HSE06 predicts that Na2CuF6 in P21/c has a calculated band gap of 2.22 eV.
r²SCAN gives ZrCu3Si2 in #12 a calculated band gap of 0.00 eV.
HSE06 predicts that CsK2Au3As2 in #166 has a calculated band gap of 1.72 eV.
r2SCAN0 gives BeF2 in #136 a calculated band gap of 11.72 eV.
HSE06 gives Pd6AgAu3In2 in Cm a calculated band gap of 0.00 eV.
HSE06 gives Na3CuMgMo3O12 in #206 a calculated band gap of 2.56 eV.
r²SCAN gives In2Ga3P4As in #8 ([100] axis strained uniaxially by -1%) a calculated band gap of 1.31 eV.
HSE06 predicts that α-BeH2 in Ibam has a calculated band gap of 6.72 eV.
HSE06 gives CoMnB2O5 in P-1 a calculated band gap of 4.37 eV.
HSE06 predicts that AgCuIrO4 in Imma has a calculated band gap of 0.16 eV.
r²SCAN gives NaNbS2 in #187 (-1% (0001) biaxial strain) a calculated band gap of 0.71 eV.
HSE06 gives Cd2GeSe4 in I-42m a calculated band gap of 2.35 eV.
HSE06 gives CsKFe2Cl8 in #12 a calculated band gap of 3.65 eV.
r²SCAN gives HfTiInC in #186 a calculated band gap of 0.00 eV.
PBEsol predicts that La2C2As4ClF in #6 (remark: doubtful: the gap is so narrow that the bands may be crossed or inverted) has a calculated band gap of 0.08 eV.
r2SCAN+rVV10 gives Rb3Ba2NpS6 in C2/m a calculated band gap of 0.74 eV.